When cubic perovskite SrNbO3 (space group #221) is calculated with r²SCAN+rVV10, the unit cell volume is 65.35 Å³ and the number of formula units Z is 1. We ran DFT (r2SCAN) on HfTiN2 (space group #187) and found that its unit cell volume is 42.27 Å³ and its number of formula units Z is 1. We ran DFT (r2SCAN) on Ti3Co4Al5 (space group #6) and found that its unit cell volume (Z = 1) is 160.0 Å³ and its volume per atom is 13.33 Å³. We ran DFT-PBEsol on HfSn3Zr4P2 (space group #69) and found that its unit cell volume is 948.6 Å³ and its number of formula units Z is 4. When Ti2CoCu (space group #139) is calculated with DFT (r2SCAN), the unit cell volume is 219.9 Å³ and the number of atoms in the cell is 16. When LiSc12(NH)(NH2)5F30 (space group #1) is calculated with DFT (r2SCAN), the unit cell volume (60 atoms) is 720.0 Å³ and the volume per atom is 12.00 Å³. When Y2In2Se3S3 (space group #8) is calculated with r²SCAN+D3(BJ)-ATM, the unit cell volume (20 atoms) is 543.4 Å³. We ran PET-OMat-S (machine-learned potential) on Hg4Se3S (space group #38) and found that its unit cell volume is 503.7 Å³ and its number of formula units Z is 2.